compound, symmetry, functional, remark, result
monoclinic ZnW3N5, Cm, DFT (r2SCAN), -, net magnetic moment 0.00 μB per formula unit
rock-salt ytterbium arsenide, -, DFT (r2SCAN), -, total spin moment 0.00 μB/formula unit
monoclinic TlIn5S8, C2/m, DFT (r2SCAN), -, net magnetic moment 0.00 μB/formula unit
tetragonal TiVFe2, P4/mmm, DFT (PBEsol), another spin order may be lower, total spin moment per formula unit 0.65 μB
tetragonal NaCd2InS4, I-42m, DFT (r2SCAN), -, total magnetic moment 0.00 μB per formula unit
orthorhombic BeB4O4N2, C222, DFT (r2SCAN), -, net magnetic moment per formula unit 0.00 μB
La4Re6O19, I23, DFT (r2SCAN), -, magnetic moment 0.00 μB/formula unit
hexagonal dihafnium sulfide (Hf2S), P63/mmc, DFT (PBEsol), -, total spin moment 0.00 μB per formula unit
orthorhombic ZrCo7Si8, Pmmm, DFT (PBEsol), another spin order may be lower, total spin moment 1.12 μB/formula unit
monoclinic Na3MgSbO5, C2/m, DFT (r2SCAN), -, total magnetic moment 0.00 μB/formula unit
cubic zinc sulfide (ZnS), I-43d, DFT (r2SCAN), -, magnetic moment 0.00 μB/formula unit
monoclinic LiCo2VO6, C2/m, PBE+U, -, magnetic moment 0.00 μB per formula unit